{"formula": "orthorhombic RhCo3", "sg": "No. 65", "xc": "MACE-MPA-0 (machine-learned potential)", "conventional cell volume [Å³]": 96.05, "number of formula units Z": 2}
{"formula": "orthorhombic CoB", "sg": "No. 62", "xc": "MACE-MPA-0 (machine-learned potential)", "conventional cell volume (8 atoms) [Å³]": 62.07}
{"formula": "rhombohedral Pb3Te4", "sg": "No. 166", "xc": "rev-vdW-DF2", "conventional cell volume (hexagonal axes) [Å³]": 720.8, "number of formula units Z": 3}
{"formula": "orthorhombic Cd2RhO4", "sg": "No. 55", "xc": "r2SCAN", "conventional cell volume [Å³]": 168.4, "number of formula units Z": 2, "volume per atom [Å³]": 12.03}
{"formula": "Pb3Sn2Se2Te3", "sg": "C2/m", "xc": "PBEsol", "conventional cell volume (20 atoms) [Å³]": 604.5}
{"formula": "cubic MnRhCoAl", "sg": "No. 215", "xc": "MACE-MPA-0 (machine-learned potential)", "conventional cell volume [Å³]": 206.6, "number of formula units Z": 4}
{"formula": "CsMnP", "sg": "P4/nmm", "xc": "MACE-MPA-0 (machine-learned potential)", "conventional cell volume (6 atoms) [Å³]": 183.6}
{"formula": "trigonal MgPb2S2Se", "sg": "No. 164", "xc": "HSE06", "conventional cell volume (6 atoms) [Å³]": 146.2}
{"formula": "monoclinic Co5NiSi6", "sg": "No. 12", "xc": "MACE-MPA-0 (machine-learned potential)", "conventional cell volume [Å³]": 253.0, "number of atoms in the cell": 24}
{"formula": "trigonal WMo3N4", "sg": "No. 164", "xc": "PET-OMAD-S (machine-learned potential)", "conventional cell volume (8 atoms) [Å³]": 78.92, "volume per atom [Å³]": 9.865}
{"formula": "monoclinic BaB2O4", "sg": "No. 15", "xc": "r²SCAN+rVV10", "conventional cell volume [Å³]": 386.1, "number of formula units Z": 4, "volume per atom [Å³]": 13.79}
{"formula": "tetragonal LaTa2Ru3", "sg": "No. 123", "xc": "r2SCAN", "conventional cell volume [Å³]": 107.6, "number of formula units Z": 1, "volume per atom [Å³]": 17.93}